Ca2SeH2 in No. 164 | BEEF-vdW | cell volume: 96.53 Å³ | number of atoms in the cell: 5
Zr2Co2Zn in No. 12 | PBEsol (remark: doubtful: it relaxed to a cell whose proportions differ from the given one's by over 8%) | cell volume: 152.5 Å³ | number of atoms in the cell: 10
Na2CaAs in No. 216 | r2SCAN+rVV10 | cell volume: 386.9 Å³ | number of atoms in the cell: 16
Ba3WInP4 in No. 14 | r2SCAN | cell volume (72 atoms): 2171 Å³ | volume per atom: 30.15 Å³
Sc15Ti16N32 in No. 115 | r2SCAN | cell volume: 655.8 Å³ | number of formula units Z: 1
K2HfRuO6 in Fm-3m | r2SCAN | cell volume (40 atoms): 505.6 Å³ | volume per atom: 12.64 Å³
CaCuSbF in No. 129 | r2SCAN+rVV10 | cell volume (Z = 2): 147.1 Å³
PtPd3 in No. 139 | EAM (force field) | cell volume: 116.9 Å³ | number of atoms in the cell: 8